Simulation summary

When Zn2SeS (space group P-4m2) is calculated with r2SCAN+rVV10, the net magnetic moment per formula unit is 0.00 μB.